With r²SCAN+U, we obtain for lanthanum zinc nickel oxide (La2ZnNiO6) [C2/m] (remark: without LO-TO splitting) a top optical phonon of 660 cm⁻¹. Calculations on hafnium molybdate (HfMo2O8) [P-3m1] (biaxially strained by -3.6% in the (0001) plane) with rVV10 yield a lowest optical phonon at the zone centre (negative if imaginary) of -49.10 cm⁻¹. Calculations on barium scandium telluride (Ba3ScTe5) [P63/mcm] with HSE06 + SOC yield a undoped Seebeck coefficient (a, 300 K) of -45 μV/K, a undoped Seebeck coefficient (a, 600 K) of -98 μV/K, a undoped Seebeck coefficient (a, 900 K) of -111 μV/K, a undoped Seebeck coefficient (c, 300 K) of -1 μV/K, a undoped Seebeck coefficient (c, 600 K) of 1 μV/K and a undoped Seebeck coefficient (c, 900 K) of 3 μV/K. With DFT-HSE06, we obtain for amorphous Sr52Si36Y12 oxide (remark: a learned potential made the glass) a theoretical gap with tail states of 5.016 eV. With DFT-HSE06, we obtain for Sc4CSeS2 [Cccm] a theoretical band gap of 0.00 eV. With PET-OMat-S (machine-learned potential), we obtain for the Sc-Hf-Zn-Cd compound ScHfZnCd [P4mm] a volume of 20.0 Å³ per atom. With r²SCAN+rVV10, we obtain for tantalum nickel selenide (Ta2NiSe5) [Cmcm] a barrier to sliding of 2.96 meV/Å² and a barrier to sliding, at the harder gap if there are two of 2.96 meV/Å². Calculations on hexagonal tantalum diboride (biaxially strained by +1.5% in the (10-10) plane) with DFT-PBEsol yield a theoretical band gap of 0.00 eV. Measurements on unstrained TaB2 (P6/mmm) find a band gap of 0 eV (metallic, no gap). Calculations on P63/mmc Ti(0001) on Pa-3 CuS2(110) with r²SCAN+rVV10 yield a work of separation of 4.86 J/m², a shortest distance across of 2.28 Å and a contact potential of -0.63 eV. Calculations on tantalum gallium carbide (Ta3GaC2) [P63/mmc] with DFT-r2SCAN yield a shear modulus of 160 GPa, a Young's modulus of 394 GPa, a Poisson ratio of 0.23, a density of 13.4 g/cm³, a hydrostatic bulk modulus of 243 GPa and a universal anisotropy index of 0.07. With DFT-HSE06, we obtain for an oxygen interstitial in β-silicon nitride [P63/m] (remark: the host may rearrange around O_i(-2)) a net spin moment (charge -2) of 0 μB. With r²SCAN, harmonic, we obtain for barium copper scandium telluride (BaCuScTe3) [Cmcm] a lowest optical phonon at Γ (negative if imaginary) by r2SCAN of 44 cm⁻¹, a highest phonon at Γ without the LO shift by r2SCAN of 212 cm⁻¹, a lowest phonon among the waves that double the cell (negative if imaginary) by r2SCAN of 21 cm⁻¹, a most imaginary phonon (negative, or 0 if there is none) by r2SCAN of 0 cm⁻¹, a top of the phonon spectrum by r2SCAN of 225 cm⁻¹ and a mean phonon frequency by r2SCAN of 108 cm⁻¹. With DFT-HSE06, we obtain for mercury beryllium sulfide (HgBeS2) [Cm] a theoretical smallest direct gap of 2.123 eV. With DFT-r2SCAN, we obtain for Tm2(CO3)3 [I213] (remark: 4f levels left out) an energy above hull of 0.0 meV/atom and a density of 4.72 g/cm³. Calculations on strontium selenide (SrSe3) [P-421m] with PET-OMat-S (machine-learned potential) yield a volume of 26.7 Å³ per atom. With DFT-r2SCAN, we obtain for yttrium hafnium copper silicide (YHf2Cu4Si4) [Immm] an absorption of a small sphere in water (400 to 700 nm) of 11 μm²/μm³ and an absorption of a small sphere in water (700 to 1350 nm) of 4.7 μm²/μm³. Calculations on SbAtBr2 [C2/m] with DFT-HSE06 yield a theoretical least direct gap of 2.20 eV, a theoretical band gap with spin-orbit coupling of 1.75 eV and a theoretical least direct gap with spin-orbit coupling of 1.81 eV. Calculations on zirconium disulfide (ZrS2) [R-3m] (biaxially strained by +1% in the (0001) plane) with GW (G0W0@r²SCAN) yield a theoretical smallest direct gap of 2.504 eV. Calculations on beryllium substituting for boron in CsNa8B21O36 [I-4] (2c position, (x, y, z) = (0, 0.5, 0.25), growth chemical potentials minimizing the defect's E_form) with r²SCAN with HSE06 band edges (remark: further charges may be stable) yield a formation energy with Fermi level in mid gap of -0.13 eV. Calculations on electrons in ZrGeTe [P4/nmm] with r²SCAN + SOC (remark: The undoped crystal's own electrons and holes change the coefficient by 10 μV/K or more up to 10²¹ per cm³ at 300 K, up to 10²¹ at 600 K and up to 10²¹ at 900 K, and the second set's often at heavier doping and lower temperature too. Those values, of which some even have their sign reversed, hang on the overlap, and on giving electrons and holes the same relaxation time. r2SCAN can close a real gap. HSE06 gives these bands no gap) yield a Seebeck coefficient at 600 K (doping 1e+21 per cm³) of 2 μV/K. With r²SCAN+U, we obtain for strontium manganese vanadium oxide (SrMn2V2O8) [I41cd] a bulk modulus of 82 GPa. Calculations on lanthanum palladium oxide (LaPd3O4) [Pm-3n] with r²SCAN, with independent particles yield a film's extinction coefficient k at 193 nm of 1.44 and a film's refractive index n at 193 nm of 1.90. Calculations on actinium indium plutonium telluride (AcIn2PuTe4) [P2/m] with r²SCAN+rVV10 yield an electron mass (along b) of 5.1 m_e, an electron mass (at 14° from [101]) of 21 m_e and an electron mass (at 11° from [10−1]) of 49 m_e. Calculations on TaRuRhGa [I-4m2] with DFT-r2SCAN yield a theoretical band gap with spin-orbit coupling of 0.00 eV.